{"formula": "cubic diamond (C)", "case": "+0.8% uniaxial strain along [001]", "xc": "DFT (PBE)", "minimum optical phonon frequency ω_min at the Γ point (imaginary modes negative) [1/cm]": 1289}
{"formula": "Ti2CSn MAX phase", "sg": "P63/mmc", "xc": "PET-MAD-S 1.6 (machine-learned potential)", "minimum optical phonon frequency ω_min at the Γ point (imaginary modes negative) [1/cm]": 60.25}
{"formula": "ordered Ti0.5Hf0.5C", "sg": "P4/mmm", "xc": "DFT (PBEsol)", "minimum optical phonon frequency ω_min at the Γ point (imaginary modes negative) [1/cm]": 227.7, "ρph(300 K) in the ab plane [μΩ·cm]": 17.78, "phonon-limited resistivity along the c axis at 300 K [μΩ·cm]": 16.98, "e-ph coupling constant": 0.229, "electron mean free path at 300 K [nm]": 16.42}
{"formula": "ZrHfC", "sg": "R3m", "xc": "DFT (PBEsol)", "minimum optical phonon frequency ω_min at the Γ point (imaginary modes negative) [1/cm]": 167.4, "ρph(300 K) in the ab plane [μΩ·cm]": 19.19, "phonon-limited resistivity along the c axis at 300 K [μΩ·cm]": 33.13, "e-ph coupling constant": 0.314, "electron mean free path at 300 K [nm]": 7.224}
{"formula": "intermetallic Pt2CuAl", "sg": "P3m1", "xc": "EAM (force field)", "minimum optical phonon frequency ω_min at the Γ point (imaginary modes negative) [1/cm]": 57.06}
{"formula": "fluorite-type CoSi2", "sg": "Fm-3m", "case": "+2% uniaxial strain along [110], other dimensions held", "xc": "PET-MAD-S 1.6 (machine-learned potential)", "minimum optical phonon frequency ω_min at the Γ point (imaginary modes negative) [1/cm]": 280.9}
{"formula": "Mg2STe", "sg": "P3m1", "case": "+1.2% biaxial strain in the (11-20) plane", "xc": "DFT (PBE)", "minimum optical phonon frequency ω_min at the Γ point (imaginary modes negative) [1/cm]": 63.37}
{"formula": "Ti2SiGe", "sg": "P21/m", "xc": "DFT (PBEsol)", "minimum optical phonon frequency ω_min at the Γ point (imaginary modes negative) [1/cm]": 89.06}
{"formula": "BaMgS2 (barium magnesium sulfide)", "sg": "R-3m", "xc": "MACE-MPA-0 (machine-learned potential)", "minimum optical phonon frequency ω_min at the Γ point (imaginary modes negative) [1/cm]": 103.9}
{"formula": "tetragonal TlInSe2", "sg": "I4/mcm", "xc": "DFT (PBEsol)", "minimum optical phonon frequency ω_min at the Γ point (imaginary modes negative) [1/cm]": 18.67}
{"formula": "CuAlTe2 (copper aluminum telluride)", "sg": "R-3m", "xc": "DFT (PBEsol)", "minimum optical phonon frequency ω_min at the Γ point (imaginary modes negative) [1/cm]": 54.19}
{"formula": "ScYAl2N4", "sg": "P4mm", "xc": "DFT (PBEsol)", "minimum optical phonon frequency ω_min at the Γ point (imaginary modes negative) [1/cm]": -186.1}